* Li₄MoO₅ (P1̄): r²SCAN Fröhlich coupling constant α for electrons 4.80, binding energy of the electron polaron 414 meV, electron polaron effective mass 14 m₀, average LO phonon energy 80 meV
* TiNiGe half-Heusler: r²SCAN Fröhlich coupling constant α for electrons 0.234, binding energy of the electron polaron 9.5 meV, electron polaron effective mass 1.0 m₀, hole Fröhlich parameter α_h 0.277, hole-polaron binding energy E_b 11 meV
* Y4Ti3O12 (P-1): r²SCAN Fröhlich coupling constant α for electrons 9.12, hole Fröhlich parameter α_h 5.76, average LO phonon energy 74 meV
* C₅H₅N₂NaO₄ (P1̄): r2SCAN+rVV10 and r2SCAN Fröhlich coupling constant α for electrons 9.24, hole Fröhlich parameter α_h 5.64, average LO phonon energy 41 meV
* Sr3Si2As4 (C2/c): r2SCAN+rVV10 and r2SCAN Fröhlich coupling constant α for electrons 0.872, binding energy of the electron polaron 21 meV, electron polaron effective mass 0.49 m₀, hole Fröhlich parameter α_h 0.861, hole-polaron binding energy E_b 21 meV, hole-polaron mass m_pol 0.51 m₀
* Na₂Li₂B₂O₅ (Cmcm): r²SCAN Fröhlich coupling constant α for electrons 2.96, binding energy of the electron polaron 202 meV, electron polaron effective mass 1.1 m₀, hole Fröhlich parameter α_h 9.03, average LO phonon energy 65 meV
* TmN (Fm3̄m): r²SCAN Fröhlich coupling constant α for electrons 0.623, binding energy of the electron polaron 43 meV, electron polaron effective mass 0.23 m₀, hole Fröhlich parameter α_h 0.891, hole-polaron binding energy E_b 62 meV, hole-polaron mass m_pol 0.58 m₀
* vacancy-ordered double perovskite Cs₂PtBr₆: r2SCAN+rVV10 and r2SCAN Fröhlich coupling constant α for electrons 2.18, binding energy of the electron polaron 24 meV, electron polaron effective mass 0.81 m₀, hole Fröhlich parameter α_h 3.89, hole-polaron binding energy E_b 44 meV, hole-polaron mass m_pol 4.2 m₀
* Ba3(BO3)(PO4) (P63mc): r²SCAN Fröhlich coupling constant α for electrons 4.03, binding energy of the electron polaron 175 meV, electron polaron effective mass 1.8 m₀, hole Fröhlich parameter α_h 8.28, average LO phonon energy 41 meV
* Mg2CdZnS4 (I-42m): r²SCAN Fröhlich coupling constant α for electrons 0.752, binding energy of the electron polaron 33 meV, electron polaron effective mass 0.27 m₀, hole Fröhlich parameter α_h 1.69, hole-polaron binding energy E_b 75 meV, average LO phonon energy 44 meV
* Mg2AlSbO6 (R3): r²SCAN Fröhlich coupling constant α for electrons 1.63, binding energy of the electron polaron 146 meV, electron polaron effective mass 0.58 m₀, hole Fröhlich parameter α_h 4.77, hole-polaron binding energy E_b 451 meV, average LO phonon energy 88 meV
* Ca2InAlS5 (Cmc21): r²SCAN Fröhlich coupling constant α for electrons 2.28, binding energy of the electron polaron 80 meV, electron polaron effective mass 1.3 m₀, hole Fröhlich parameter α_h 3.33, hole-polaron binding energy E_b 120 meV, average LO phonon energy 34 meV
* Sn₂OF₂ (C2/m): r2SCAN+rVV10 and r2SCAN Fröhlich coupling constant α for electrons 2.85, binding energy of the electron polaron 119 meV, electron polaron effective mass 1.5 m₀, hole Fröhlich parameter α_h 3.82, hole-polaron binding energy E_b 162 meV, average LO phonon energy 40 meV
* Mg5(BO3)3F (Pnma): r²SCAN Fröhlich coupling constant α for electrons 2.07, binding energy of the electron polaron 181 meV, electron polaron effective mass 0.71 m₀, average LO phonon energy 85 meV
* CdZnTeSe (Cc): r2SCAN+rVV10 and r2SCAN Fröhlich coupling constant α for electrons 0.319, binding energy of the electron polaron 7.9 meV, electron polaron effective mass 0.11 m₀, hole Fröhlich parameter α_h 0.644, hole-polaron binding energy E_b 16 meV, average LO phonon energy 25 meV
* NaPO₃NH₃ (P6₃): r²SCAN Fröhlich coupling constant α for electrons 2.40, binding energy of the electron polaron 170 meV, electron polaron effective mass 0.82 m₀, hole Fröhlich parameter α_h 11.8, average LO phonon energy 68 meV
* LaAg5F8 (I-4m2): r²SCAN Fröhlich coupling constant α for electrons 3.25, binding energy of the electron polaron 116 meV, electron polaron effective mass 1.1 m₀, hole Fröhlich parameter α_h 12.0, average LO phonon energy 34 meV
* AgCuGa₂Se₄ (I4̄): r²SCAN Fröhlich coupling constant α for electrons 0.161, binding energy of the electron polaron 4.6 meV, electron polaron effective mass 0.085 m₀, hole Fröhlich parameter α_h 0.379, hole-polaron binding energy E_b 11 meV, average LO phonon energy 28 meV
* Y₂ScInS₆ (R3): r²SCAN Fröhlich coupling constant α for electrons 1.90, binding energy of the electron polaron 78 meV, electron polaron effective mass 1.4 m₀, hole Fröhlich parameter α_h 1.76, hole-polaron binding energy E_b 72 meV
* CaIn₂O₄ (Cmcm): r²SCAN Fröhlich coupling constant α for electrons 1.50, binding energy of the electron polaron 86 meV, electron polaron effective mass 0.35 m₀, average LO phonon energy 56 meV
* CsNa₂Cl₃·2H₂O (C2/c): r²SCAN Fröhlich coupling constant α for electrons 3.99, binding energy of the electron polaron 109 meV, electron polaron effective mass 1.1 m₀, average LO phonon energy 26 meV
* Cd₅TeSe₄ (P3m1): r2SCAN+rVV10 and r2SCAN Fröhlich coupling constant α for electrons 0.355, binding energy of the electron polaron 8.7 meV, electron polaron effective mass 0.10 m₀
* In₂Te₅ (I4/m): r2SCAN+rVV10 and r2SCAN Fröhlich coupling constant α for electrons 0.600, binding energy of the electron polaron 11 meV, electron polaron effective mass 0.39 m₀, hole Fröhlich parameter α_h 0.662, hole-polaron binding energy E_b 12 meV, hole-polaron mass m_pol 0.46 m₀
* α-ZnP₂O₆ (C2/c): r²SCAN Fröhlich coupling constant α for electrons 2.20, binding energy of the electron polaron 157 meV, electron polaron effective mass 0.73 m₀, average LO phonon energy 69 meV